## ZnAsP [No. 5]
PBEsol results
average Zn-site bond length (7 nearest neighbors): 2.847 angstrom